Simulation summary

Task: estimate the PBEsol result for a (110) surface slab of O3SrTc (about 10 Å thick (on the ordered crystal's own axes), with Se for the outermost O).
Answer: ⟨dNN⟩ 2.028 Å, geometric thickness (center to center of the outermost atoms) 10.32 Å and distance from a substituent to the closest unsubstituted atom of the slab 2.340 Å

Q: What does AM05 give for monoclinic Ag3BiO6Tl2 [No. 12] (+1.6% biaxial strain in the (100) plane)?
A: The calculated bandgap is 1.17 eV.

Q: What does r²SCAN with HSE06 band edges give for neodymium at the tin position in orthorhombic Al4O7Sn [No. 31] (in the growth that favours it most) (remark: further charges may be stable)?
A: The defect formation energy ΔHD,q (q = +1, EF = EV) is -1.40 eV and the defect formation energy ΔHD,q (q = 0, EF = EV) is 2.12 eV.

Task: estimate the r2SCAN result for rhombohedral Al2As2O7Sr [No. 167].
Answer: shear modulus μ 29 GPa and Young's modulus 78 GPa

Q: What does r2SCAN give for cubic BaInPd [No. 198]?
A: The average Bader volume of Ba is 31.2 Å3, the average Bader volume of Pd is 31.1 Å3 and the average Bader volume of In is 32.0 Å3.

Q: What does r²SCAN+U and HSE06 give for InMoO4 [P21/c]?
A: The low-frequency dielectric constant is 23.5.

Task: estimate the HSE06 result for monoclinic AsMnO6Pt [No. 15].
Answer: magnitude of the largest Mn magnetic moment within atomic spheres 3.48 Bohr magnetons

Q: What does PBEsol give for rhombohedral O6Rb3TeY [No. 167]?
A: The E_f is -1.94 eV per atom.

Q: What does r2SCAN give for HfTiO4 [P21212] (at 300 K)?
A: The frequency below which phonons contribute 50% of κL in 100 nm grains is 80 cm^-1 and the frequency below which phonons contribute 90% of κL in 100 nm grains is 282 cm^-1.

Q: What does r²SCAN+rVV10 give for triclinic PScSe4 [No. 2]?
A: The K/G is 1.65, the longitudinal wave speed cL is 3.09 km s⁻¹, the transverse sound velocity is 1.79 km s⁻¹, the average elastic wave velocity vm is 1.99 km s⁻¹, the T_Debye is 202 K and the minimum lattice thermal conductivity κ_min is 0.43 W/mK.

Q: What does r²SCAN+rVV10 give for monoclinic RuSe6Sn2 [No. 12] (no spin)?
A: The ρ_calc is 6.23 g/cc, the E_coh per atom is 3.66 eV per atom and the DOS(EF) is 0.638 per eV per atom.

Q: What does HSE06 give for orthorhombic CdGeLi2O4 [No. 31]?
A: The calculated bandgap is 4.20 eV.

Task: estimate the r2SCAN result for cubic Mg3P8Si6 [No. 212].
Answer: occupation n_3p per Si atom 2.5, occupation n_3p per P atom 4.0 and VBM-referenced center of mass of the occupied P 3p partial DOS -2.37 eV

Q: What does MS-PBEl give for orthorhombic GaMoPt [No. 65] (+1% uniaxial strain along [100])?
A: The density of states N(E) averaged over approximately EF ± 0.2 eV is 0.570 states/eV per atom.

Q: What does r2SCAN give for orthorhombic Fe3Mn5 [No. 65]?
A: The DOS at EF is 0.54 per eV per atom.

Task: estimate the r2SCAN result for the (010) surface plane of 6H-perovskite Ba3CaO9Sb2 (terminated by Ba2O2 (out of Ba2Sb2O2) over 2 O, 2 Sb (out of Ba2Sb2O2) and 4 O, from the bulk band edges).
Answer: E_vac − E_CBM 0.64 eV

Task: estimate the r²SCAN+rVV10 result for a-Si19.8B16.2O64 (remark: a learned potential made the glass).
Answer: high-frequency dielectric constant 2.15 and static dielectric constant 3.66

Q: What does r2SCAN give for orthorhombic CrRh5Ti6 [No. 65]?
A: The EFG tensor eigenvalue Vzz for Cr is 0.38 ×10²¹ V/m², the quadrupole asymmetry parameter for chromium is 0.86, the magnitude of e²qQ/h at the Cr site is 1.38 MHz and the max. NQR freq. (Cr) is 0.771 MHz.

Task: estimate the r²SCAN with hybrid band edges result for amorphous Hf0.5Sr0.5O1.09N0.27 on 4H-SiC (remark: a learned potential made the glass).
Answer: valence band offset (hole barrier) 1.229 eV

Task: estimate the r²SCAN + SOC result for trigonal Mg2P2Zn [No. 156].
Answer: energy separation of the spin-split valence bands 0.00 meV and conduction-band spin splitting 0.00 meV

Task: estimate the r²SCAN+rVV10 result for monoclinic PaRb2Sm2Te6 [No. 12].
Answer: E_f -1.49 eV per atom

Q: What does r²SCAN+rVV10 give for triclinic Cl8In2SnU [No. 2]?
A: The net magnetization is 0.17 Bohr magnetons per atom.

Task: estimate the r²SCAN+rVV10 result for CuFeSe2 [P-42m] (remark: in its own antiferromagnetic order).
Answer: net magnetization 0.00 Bohr magnetons per atom

Q: What does r2SCAN give for Sc6InAs2Se3 [C2/m]?
A: The unscreened plasma energy of the conduction electrons is 3.08 eV, the smallest principal Drude plasma energy ħω_p is 2.85 eV, the lowest bulk plasmon energy is 17.51 eV, the percentage of solar radiation absorbed by an opaque slab is 56 %, the luminous transmittance of a 10 nm thick film is 44 % and the width of the energy range where the principal components of Re ε differ in sign is 0.00 eV.